Task: estimate the DFT (r2SCAN) result for HfSnO4 (I-4m2) (at 600 K).
Answer: 50% quantile of the κ<sub>L</sub>-weighted phonon frequency distribution for a 100 nm grain size 94 1/cm and 90% quantile of the κ<sub>L</sub>-weighted phonon frequency distribution for a 100 nm grain size 292 1/cm

Q: What does DFT (r2SCAN) give for InGeF7 (P21) (at 600 K)?
A: The 50% quantile of the κ<sub>L</sub>-weighted phonon frequency distribution for a 100 nm grain size is 66 1/cm and the 90% quantile of the κ<sub>L</sub>-weighted phonon frequency distribution for a 100 nm grain size is 528 1/cm.

Task: estimate the DFT (r2SCAN) result for TiMnIrSi (F-43m) (at 300 K).
Answer: 50% quantile of the κ<sub>L</sub>-weighted phonon frequency distribution for a 100 nm grain size 114 1/cm and 90% quantile of the κ<sub>L</sub>-weighted phonon frequency distribution for a 100 nm grain size 301 1/cm

Task: estimate the r2SCAN+rVV10 result for rubidium dysprosium zinc telluride (RbDyZnTe<sub>3</sub>) (Cmcm, orthorhombic) (temperature: 300 K).
Answer: 50% quantile of the κ<sub>L</sub>-weighted phonon frequency distribution for a 100 nm grain size 36 1/cm and 90% quantile of the κ<sub>L</sub>-weighted phonon frequency distribution for a 100 nm grain size 88 1/cm

Task: estimate the r2SCAN+U result for manganese platinum fluoride (MnPtF<sub>6</sub>) (R-3, rhombohedral) (temperature: 300 K).
Answer: 50% quantile of the κ<sub>L</sub>-weighted phonon frequency distribution for a 100 nm grain size 59 1/cm and 90% quantile of the κ<sub>L</sub>-weighted phonon frequency distribution for a 100 nm grain size 162 1/cm

Task: estimate the r2SCAN+rVV10 result for CsRbAuSb (P21/m) (at 300 K).
Answer: 50% quantile of the κ<sub>L</sub>-weighted phonon frequency distribution for a 100 nm grain size 22 1/cm and 90% quantile of the κ<sub>L</sub>-weighted phonon frequency distribution for a 100 nm grain size 64 1/cm

Task: estimate the DFT (r2SCAN) result for dialuminum triselenide (Cc, monoclinic) (temperature: 600 K).
Answer: 50% quantile of the κ<sub>L</sub>-weighted phonon frequency distribution for a 100 nm grain size 46 1/cm and 90% quantile of the κ<sub>L</sub>-weighted phonon frequency distribution for a 100 nm grain size 126 1/cm

Task: estimate the DFT (r2SCAN) result for zinc gallium tantalum nitride (Zn<sub>2</sub>GaTaN<sub>4</sub>) (Pmn2<sub>1</sub>, orthorhombic) (temperature: 600 K).
Answer: 50% quantile of the κ<sub>L</sub>-weighted phonon frequency distribution for a 100 nm grain size 88 1/cm and 90% quantile of the κ<sub>L</sub>-weighted phonon frequency distribution for a 100 nm grain size 169 1/cm

Q: What does r2SCAN+U give for Ni2FePdO6 (R3) (at 300 K)?
A: The 50% quantile of the κ<sub>L</sub>-weighted phonon frequency distribution for a 100 nm grain size is 107 1/cm and the 90% quantile of the κ<sub>L</sub>-weighted phonon frequency distribution for a 100 nm grain size is 227 1/cm.

Task: estimate the DFT (r2SCAN) result for Hf<sub>2</sub>FePtBi<sub>2</sub> intermetallic (I-42d, tetragonal) (temperature: 300 K).
Answer: 50% quantile of the κ<sub>L</sub>-weighted phonon frequency distribution for a 100 nm grain size 60 1/cm and 90% quantile of the κ<sub>L</sub>-weighted phonon frequency distribution for a 100 nm grain size 123 1/cm

Q: What does DFT (r2SCAN) give for monoclinic SiP2O7 (P21/c) (at 600 K)?
A: The 50% quantile of the κ<sub>L</sub>-weighted phonon frequency distribution for a 100 nm grain size is 140 1/cm and the 90% quantile of the κ<sub>L</sub>-weighted phonon frequency distribution for a 100 nm grain size is 520 1/cm.

Task: estimate the DFT (r2SCAN) result for manganese scandium gallium sulfide (MnScGaS<sub>4</sub>) (Pnma, orthorhombic) (temperature: 300 K).
Answer: 50% quantile of the κ<sub>L</sub>-weighted phonon frequency distribution for a 100 nm grain size 55 1/cm and 90% quantile of the κ<sub>L</sub>-weighted phonon frequency distribution for a 100 nm grain size 166 1/cm

Task: estimate the DFT (r2SCAN) result for potassium magnesium hydride (Pm-3m, cubic) (temperature: 600 K).
Answer: 50% quantile of the κ<sub>L</sub>-weighted phonon frequency distribution for a 100 nm grain size 118 1/cm and 90% quantile of the κ<sub>L</sub>-weighted phonon frequency distribution for a 100 nm grain size 595 1/cm

Q: What does DFT (r2SCAN) give for LaPS (Pnma, orthorhombic) (temperature: 600 K)?
A: The 50% quantile of the κ<sub>L</sub>-weighted phonon frequency distribution for a 100 nm grain size is 69 1/cm and the 90% quantile of the κ<sub>L</sub>-weighted phonon frequency distribution for a 100 nm grain size is 148 1/cm.

Task: estimate the DFT (r2SCAN) result for CrON (C2/m) (at 300 K).
Answer: 50% quantile of the κ<sub>L</sub>-weighted phonon frequency distribution for a 100 nm grain size 194 1/cm and 90% quantile of the κ<sub>L</sub>-weighted phonon frequency distribution for a 100 nm grain size 348 1/cm

Task: estimate the DFT (r2SCAN) result for perovskite LuGaO3 (Pnma) (at 300 K).
Answer: 50% quantile of the κ<sub>L</sub>-weighted phonon frequency distribution for a 100 nm grain size 79 1/cm and 90% quantile of the κ<sub>L</sub>-weighted phonon frequency distribution for a 100 nm grain size 311 1/cm

Q: What does r2SCAN+rVV10 give for In2GaAs3 (I-4m2) (at 300 K)?
A: The 50% quantile of the κ<sub>L</sub>-weighted phonon frequency distribution for a 100 nm grain size is 56 1/cm and the 90% quantile of the κ<sub>L</sub>-weighted phonon frequency distribution for a 100 nm grain size is 130 1/cm.

Task: estimate the DFT (r2SCAN) result for Na2O2 (P-62m) (at 300 K).
Answer: 50% quantile of the κ<sub>L</sub>-weighted phonon frequency distribution for a 100 nm grain size 115 1/cm and 90% quantile of the κ<sub>L</sub>-weighted phonon frequency distribution for a 100 nm grain size 259 1/cm

Q: What does r2SCAN+U give for calcium manganese tin oxide (CaMn<sub>2</sub>SnO<sub>6</sub>) (R3, rhombohedral) (temperature: 600 K)?
A: The 50% quantile of the κ<sub>L</sub>-weighted phonon frequency distribution for a 100 nm grain size is 83 1/cm and the 90% quantile of the κ<sub>L</sub>-weighted phonon frequency distribution for a 100 nm grain size is 200 1/cm.

Q: What does r2SCAN+rVV10 give for ordered W<sub>0.25</sub>Mo<sub>0.75</sub>SeS (P3m1, trigonal) (temperature: 300 K)?
A: The 50% quantile of the κ<sub>L</sub>-weighted phonon frequency distribution for a 100 nm grain size is 106 1/cm and the 90% quantile of the κ<sub>L</sub>-weighted phonon frequency distribution for a 100 nm grain size is 169 1/cm.

Q: What does DFT (r2SCAN) give for yttrium scandium sulfide (YScS<sub>3</sub>) (Pnma, orthorhombic) (temperature: 600 K)?
A: The 50% quantile of the κ<sub>L</sub>-weighted phonon frequency distribution for a 100 nm grain size is 82 1/cm and the 90% quantile of the κ<sub>L</sub>-weighted phonon frequency distribution for a 100 nm grain size is 234 1/cm.

Q: What does r2SCAN+rVV10 give for Zn3BeTe4 (I-42m) (at 600 K)?
A: The 50% quantile of the κ<sub>L</sub>-weighted phonon frequency distribution for a 100 nm grain size is 47 1/cm and the 90% quantile of the κ<sub>L</sub>-weighted phonon frequency distribution for a 100 nm grain size is 98 1/cm.

Task: estimate the DFT (r2SCAN) result for kieserite-type ZnSeO<sub>4</sub>·H<sub>2</sub>O (temperature: 300 K).
Answer: 50% quantile of the κ<sub>L</sub>-weighted phonon frequency distribution for a 100 nm grain size 61 1/cm

Task: estimate the r2SCAN+rVV10 result for YAsS<sub>4</sub> (P-1, triclinic) (temperature: 300 K).
Answer: 50% quantile of the κ<sub>L</sub>-weighted phonon frequency distribution for a 100 nm grain size 42 1/cm and 90% quantile of the κ<sub>L</sub>-weighted phonon frequency distribution for a 100 nm grain size 132 1/cm

Task: estimate the DFT (r2SCAN) result for BaZnP2O7 (P-1) (at 600 K).
Answer: 50% quantile of the κ<sub>L</sub>-weighted phonon frequency distribution for a 100 nm grain size 56 1/cm and 90% quantile of the κ<sub>L</sub>-weighted phonon frequency distribution for a 100 nm grain size 928 1/cm

Q: What does r2SCAN+rVV10 give for Gd<sub>2</sub>GeI<sub>2</sub> (P-3m1, trigonal) (temperature: 600 K)?
A: The 50% quantile of the κ<sub>L</sub>-weighted phonon frequency distribution for a 100 nm grain size is 50 1/cm and the 90% quantile of the κ<sub>L</sub>-weighted phonon frequency distribution for a 100 nm grain size is 111 1/cm.

Task: estimate the DFT (r2SCAN) result for zinc beryllium sulfide (Zn<sub>3</sub>BeS<sub>4</sub>) (I-42m, tetragonal) (temperature: 600 K).
Answer: 50% quantile of the κ<sub>L</sub>-weighted phonon frequency distribution for a 100 nm grain size 70 1/cm and 90% quantile of the κ<sub>L</sub>-weighted phonon frequency distribution for a 100 nm grain size 121 1/cm

Q: What does DFT (r2SCAN) give for SrLaMgTaO<sub>6</sub> (Pc, monoclinic) (temperature: 300 K)?
A: The 50% quantile of the κ<sub>L</sub>-weighted phonon frequency distribution for a 100 nm grain size is 60 1/cm and the 90% quantile of the κ<sub>L</sub>-weighted phonon frequency distribution for a 100 nm grain size is 315 1/cm.

Task: estimate the r2SCAN+rVV10 result for CrSbSe<sub>4</sub> (C2/m, monoclinic) (temperature: 600 K).
Answer: 50% quantile of the κ<sub>L</sub>-weighted phonon frequency distribution for a 100 nm grain size 60 1/cm and 90% quantile of the κ<sub>L</sub>-weighted phonon frequency distribution for a 100 nm grain size 111 1/cm

Task: estimate the r2SCAN+rVV10 result for KBa<sub>4</sub>Sb<sub>3</sub>O (I4/mcm, tetragonal) (temperature: 600 K).
Answer: 50% quantile of the κ<sub>L</sub>-weighted phonon frequency distribution for a 100 nm grain size 32 1/cm and 90% quantile of the κ<sub>L</sub>-weighted phonon frequency distribution for a 100 nm grain size 101 1/cm

Q: What does DFT (r2SCAN) give for ε-Bi2O3 (Pccn) (at 300 K)?
A: The 50% quantile of the κ<sub>L</sub>-weighted phonon frequency distribution for a 100 nm grain size is 41 1/cm and the 90% quantile of the κ<sub>L</sub>-weighted phonon frequency distribution for a 100 nm grain size is 386 1/cm.

Q: What does DFT (r2SCAN) give for SrTi(BO<sub>3</sub>)<sub>2</sub> (R-3, rhombohedral) (temperature: 600 K)?
A: The 50% quantile of the κ<sub>L</sub>-weighted phonon frequency distribution for a 100 nm grain size is 84 1/cm and the 90% quantile of the κ<sub>L</sub>-weighted phonon frequency distribution for a 100 nm grain size is 374 1/cm.